Simulation summary

According to HSE06, rhombohedral cadmium sulphide [R3m, no. 160] has a unit cell volume (hexagonal axes) of 765.0 Å³ and a number of formula units Z of 15. At the PET-OMat-S (machine-learned potential) level, hexagonal Ag₂In [P6₃/mmc, no. 194] shows a volume of the unit cell (6 atoms) of 118.9 Å³. According to HSE06, trigonal Ca₃Sc₃Si₂TaO₁₄ [P321, no. 150] has a unit cell volume of 301.3 Å³, a number of atoms in the cell of 23 and a volume per atom of 13.10 Å³. According to GFN1-xTB (tight binding), tetragonal HfPt₈ [I4/mmm, no. 139] has a volume of the conventional unit cell of 325.3 Å³ and a number of formula units Z of 2. At the r2SCAN level, monoclinic YMn₃Al₉ [C2/m, no. 12] shows a unit cell volume of 409.2 Å³, a number of formula units Z of 2 and a volume per atom of 15.74 Å³. According to r2SCAN+U, orthorhombic lithium iron(II) chloride [Imma, no. 74] has a unit cell volume of 560.8 Å³ and a number of atoms in the cell of 28. According to HSE06, TiTaNbC3 [P4mm] has a cell volume V (Z = 2) of 128.5 Å³. According to r2SCAN, orthorhombic ScGe₃ [Cmcm, no. 63] has a cell volume (16 atoms) of 295.6 Å³.